Simulation summary

When CaAl2Si2-type BaCd₂As₂ [No. 164] is calculated with r2SCAN + spin-orbit coupling (remark: The undoped crystal's own electrons and holes change the coefficient by 10 μV/K or more up to 10¹⁹ per cm³ at 900 K, and the second set's often at heavier doping and lower temperature too. Those values hang on the gap, and on giving electrons and holes the same relaxation time. r2SCAN usually makes a gap too narrow. HSE06 gives these bands a gap of 0.88 eV), the intrinsic conductivity normalised by the relaxation time τ at 600 K is 0.0075 ×10¹⁸ per Ω m s and the intrinsic conductivity normalised by the relaxation time τ at 900 K is 0.12 ×10¹⁸ per Ω m s.
We ran r²SCAN on Au1 O6 Sr1 Te1 [No. 5] and found that its Néel temperature TN is 9.2 K, its mean-field critical temperature is 27 K, its Weiss constant θ is -27 K, its spin-wave bandwidth is 14 meV and its maximum magnon velocity v_max is 12 km/s.
We ran r2SCAN+U on VOF [Ama2] and found that its calculated smallest valence-to-conduction band separation at the same k-point is 0.73 eV.
We ran r2SCAN+rVV10 on magnesium mercury telluride (MgHgTe₂) [No. 31] and found that its mean Mg on-site force constant is 80 N/m, its mean Hg on-site force constant is 63 N/m and its mean Te on-site force constant is 98 N/m.
When BaSrSb2 [P-62m] is calculated with r2SCAN+rVV10 shifted to the HSE06 gap, the ordinary-ray index of refraction at a wavelength of 589 nm is 2.91 and the real part of the refractive index for E ∥ c at 589 nm is 5.92.
We ran HSE06 on lutetium titanium oxide (Lu₄Ti₃O₁₂) [No. 1] and found that its calculated smallest valence-to-conduction band separation at the same k-point is 4.68 eV.
When cesium chromium telluride (CsCrTe₂) [No. 160] (-0.5% biaxial strain in the (0001) plane) is calculated with PBEsol+DMFT, the maximum long-time d-shell magnetic moment in the paramagnetic phase is 3.381 μB and the highest instantaneous on-site magnetic moment of the d electrons is 3.578 μB.
When W₂Mo intermetallic [No. 12] is calculated with r²SCAN, the interband contribution to ε2 at 0.5 eV is 21, the interband contribution to ε2 at 0.75 eV is 26, the interband contribution to ε2 at 1 eV is 21, the interband contribution to ε2 at 1.25 eV is 18, the interband contribution to ε2 at 1.5 eV is 19 and the interband contribution to ε2 at 2 eV is 28.
When holes in BaSrO2 [P4/mmm] is calculated with HSE06 + spin-orbit coupling, the thermoelectric power at 900 K and a carrier density of 1e+18 cm⁻³ is 759 uV/K, the thermoelectric power at 900 K and a carrier density of 1e+19 cm⁻³ is 561 uV/K, the thermoelectric power at 900 K and a carrier density of 1e+20 cm⁻³ is 366 uV/K and the thermoelectric power at 900 K and a carrier density of 1e+21 cm⁻³ is 192 uV/K.
We ran r²SCAN on potassium iridium osmium oxide (K₂IrOs₃O₁₂) [No. 5] and found that its Os-site μ_spin magnitude (incl. SOC) is 0.45 μB.
We ran r2SCAN+rVV10 on Sb₂Te₃ (antimony telluride) [No. 164] (at 300 K) and found that its κ_lat (a axis) is 2.1 W/(m·K), its lattice thermal conductivity along [010] is 2.1 W/(m·K) and its c-axis lattice thermal conductivity is 0.57 W/(m·K). In experiments on Sb2Te3 (R-3m), the thermal conductivity is 4 W/(m K) (in the basal plane, bulk, approximate) and the thermal conductivity is 1 W/(m K) (along c, bulk, approximate).
We ran r²SCAN on Sc₄MgAg₃ intermetallic [No. 47] and found that its DOS at the Fermi level is 0.79 per eV per atom.
When conduction electrons in C₆H₈AgN₃O₂ [No. 4] is calculated with HSE06 + spin-orbit coupling, the thermoelectric power at 600 K and a carrier density of 1e+18 cm⁻³ is -704 uV/K, the thermoelectric power at 600 K and a carrier density of 1e+19 cm⁻³ is -505 uV/K, the thermoelectric power at 600 K and a carrier density of 1e+20 cm⁻³ is -307 uV/K and the thermoelectric power at 600 K and a carrier density of 1e+21 cm⁻³ is -111 uV/K.
When a (20-1)-oriented Ca1 Cr1 O1 Te2 surface [No. 12] (terminated by a half-occupied layer of Te over a half-occupied layer of Cr, a half-occupied layer of Te and Te) is calculated with r²SCAN, the azimuthally averaged tensile surface stress is 0.3 N/m.
We ran HSE06 on magnesium cobalt oxide (MgCoO₂) [No. 11] and found that its high-frequency relative permittivity is 3.83, its refractive index (RI) is 1.96, its birefringence δ is 0.045, its reflectance R (hν < Eg) is 0.105 and its αe is 4.40 Å³ per formula unit.
When SrIn₂O₄ (strontium indate) [No. 40] (+1.5% biaxial strain in the (001) plane) is calculated with PET-OMAD-S+D3(BJ) (machine-learned potential), the strain energy is 2.642 meV/atom and the ⟨σ∥⟩ (tension positive) is 1.641 GPa.